Compound; Space group; Method; m_e* [m_0]
Na6PbI8; Fm-3m, No. 225; r²SCAN+rVV10; 0.53